compound & space group & system & method & remark & result \\
\hline
CuP & Cmcm & on the lattice of RuP & PBEsol & - & theoretical band-gap energy 0.00 eV \\
orthorhombic Hf$_{3}$TiIn & Cmcm & - & r2SCAN & - & absolute value of eQV_zz/h at the indium nucleus 128 MHz; highest-frequency In NQR line 20.8 MHz \\
hexagonal Ce$_{3}$CuSiS$_{7}$ & P6$_{3}$ & - & r2SCAN & - & d(log moment)/d(log volume) 0.11; bulk modulus −V(∂P/∂V) 66.4 GPa \\
rhombohedral Ga$_{2}$ZnGeO$_{6}$ & R3 & - & r2SCAN+D3(BJ)-ATM & - & theoretical band-gap energy 3.15 eV \\
trigonal Pd$_{9}$Mg$_{2}$Zn & P$\bar{3}$m1 & - & r2SCAN+SOC & - & E$_{f}$ -0.41 eV atom⁻¹ \\
monoclinic Ga$_{4}$AlAs$_{2}$Sb$_{3}$ & Cm & - & PBEsol & doubtful: the gap is so narrow that the bands may be inverted & harmonic mean of the directional hole effective masses 0.055 m_0 \\
orthorhombic Ba$_{3}$Mg$_{4}$O$_{7}$ & Immm & - & r2SCAN+D4 & - & cell volume per atom 16.4 Å3/atom \\
amorphous Ni56B23Mo21 & - & - & r2SCAN & a learned potential made the glass; this method failed its lab check & thermal conductivity at 300 K 5.99 W/m·K; κ$_{el}$(300 K) 5.15 W/m·K; κ$_{lat}$ at T = 300 K 0.84 W/m·K \\
triclinic Zn$_{3}$In$_{2}$O$_{6}$ & P1 & - & r2SCAN & - & nearest-neighbour bond length d(Zn–O) 1.89 angstrom; nearest-neighbour bond length d(In–O) 2.01 angstrom \\
rhombohedral Ca$_{2}$PI & R$\bar{3}$m & T = 300 K & r2SCAN+rVV10 & - & ω at 50% κ$_{ph}$ accumulation (100 nm grains) 80 cm⁻¹; ω at 90% κ$_{ph}$ accumulation (100 nm grains) 247 cm⁻¹ \\
Ta2Sn3Se10 & P-1 & neutral Ta vacancy, 30-atom cell & HISS & - & electronic DOS in a window of about ±0.4 eV centered on the Fermi energy 0.196 states/eV per atom \\
tetragonal LaTiRh & P4/nmm & - & r2SCAN & - & real part of the dielectric function at 633 nm 5.6; ε$_{2}$ at 633 nm 17 \\
rhombohedral Sc$_{2}$SiS & R$\bar{3}$m & - & HSE06 + spin-orbit coupling & - & intrinsic Seebeck coefficient at 300 K with DOS scattering -10 uV/K; intrinsic Seebeck coefficient at 600 K with DOS scattering -21 uV/K; intrinsic Seebeck coefficient at 900 K with DOS scattering -30 uV/K \\
monoclinic GeH$_{2}$I$_{2}$ & C2/m & - & r2SCAN+rVV10 & - & distance to the convex hull 19 meV/atom; cohesive energy (E$_{coh}$) 2.50 eV atom⁻¹; calculated density 3.91 g/cm3; formation energy per atom including spin-orbit coupling -0.160 eV atom⁻¹ \\
orthorhombic ErMn$_{2}$O$_{5}$ & Pbam & - & r2SCAN+U & - & stiffness coefficient c$_{44}$ 103 GPa; stiffness coefficient c$_{55}$ 91.3 GPa; stiffness coefficient c$_{66}$ 83.7 GPa \\
rhombohedral PtS$_{2}$ & R$\bar{3}$m & vacancy on the S sublattice, under the most favorable growth conditions for the defect & r2SCAN+rVV10 with HSE06 band edges & further charges may be stable & defect formation energy of the 0 charge state for E$_{F}$ at the valence band edge 1.92 eV; defect formation energy of the -1 charge state for E$_{F}$ at the valence band edge 3.51 eV; defect formation energy of the -2 charge state for E$_{F}$ at the valence band edge 5.52 eV; defect formation energy of the -3 charge state for E$_{F}$ at the valence band edge 8.00 eV; defect formation energy of the -4 charge state for E$_{F}$ at the valence band edge 10.57 eV \\